Computed values

compound & space group & method & remark & result \\
\hline
intermetallic Sc4Co2Cu & #166 & r²SCAN+rVV10 & - & unit cell volume (hexagonal axes) 358.5 Å³; number of atoms in the cell 21 \\
Mn3Ga & P63/mmc & DFT (LDA) & not the ground state & unit cell volume 87.99 Å³; number of atoms in the cell 8; volume per atom 11.00 Å³ \\
As2BiScSe2Te4 & #6 & r²SCAN+rVV10 & - & unit cell volume 578.0 Å³; number of atoms in the cell 20; volume per atom 28.90 Å³ \\
perovskite yttrium orthoscandate & - & DFT-r2SCAN & - & unit cell volume 245.0 Å³; number of formula units Z 4; volume per atom 12.25 Å³ \\
Ti8Ga5N4 (titanium gallium nitride) & #187 & DFT-PBEsol & - & unit cell volume (Z = 1) 221.3 Å³ \\
GeO12Si4Sn & #5 & rigid-ion Morse (force field) & - & unit cell volume 513.9 Å³; number of atoms in the cell 36 \\
CNVZr & #123 & DFT-PBEsol & doubtful & unit cell volume (4 atoms) 42.17 Å³ \\
CaIrO6Te & #163 & DFT-r2SCAN & - & unit cell volume (Z = 2) 235.8 Å³ \\
CuC2NH2I & #2 & BEEF-vdW & - & unit cell volume 235.5 Å³; number of atoms in the cell 14 \\
TaNbGe (tantalum niobium germanide) & #156 & PET-OMAD-S (machine-learned potential) & - & unit cell volume (Z = 1) 53.32 Å³; volume per atom 17.77 Å³ \\
GaAlSTe2 & Cc & PBEsol+D3 & - & unit cell volume (Z = 4) 542.5 Å³ \\
Mo3Si2 & P4/mbm & rMS-RPBEl & - & unit cell volume 142.7 Å³; number of atoms in the cell 10 \\
Cd6Se3STe2 & C2 & SevenNet-l3i5+D3(BJ) (machine-learned potential) & - & unit cell volume 718.6 Å³; number of formula units Z 2 \\
TiWSi4 (titanium tungsten silicide) & #38 & PET-OMat-S (machine-learned potential) & - & unit cell volume 170.1 Å³; number of formula units Z 2 \\
tetragonal germanium monoarsenide & - & DFT-PBE & - & unit cell volume (Z = 2) 83.98 Å³ \\
Bi2In2Sb2Se9 & C2/m & r²SCAN+D3(BJ) & - & unit cell volume 818.5 Å³; number of atoms in the cell 30; volume per atom 27.28 Å³ \\
C2GaSiZr4 & #187 & DFT-PBEsol & - & unit cell volume 129.7 Å³; number of atoms in the cell 8; volume per atom 16.21 Å³ \\
TlIn3As4 (thallium indium arsenide) & #156 & GFN1-xTB (tight binding) & - & unit cell volume (Z = 1) 230.3 Å³ \\
Cl3Cs2HfI3 & #160 & DFT-PBE & - & unit cell volume (hexagonal axes, 27 atoms) 1114 Å³; volume per atom 41.27 Å³ \\
Na3CeNp2S6 (sodium cerium neptunium sulfide) & #12 & DFT-r2SCAN & - & unit cell volume (24 atoms) 584.6 Å³; volume per atom 24.36 Å³ \\
NdRu2Ga2B (neodymium ruthenium gallium boride) & #123 & DFT-PBE & - & unit cell volume (6 atoms) 98.16 Å³ \\
Te2Ta2O9 & Fdd2 & MACE-MPA-0 (machine-learned potential) & - & unit cell volume (Z = 8) 1601 Å³ \\
Mn2TiO5 (manganese titanium oxide) & #15 & DFT-HSE06 & - & unit cell volume (32 atoms) 337.9 Å³ \\
Ti13Sn8N7 (titanium tin nitride) & #166 & DFT-r2SCAN & - & unit cell volume (hexagonal axes, 84 atoms) 1249 Å³ \\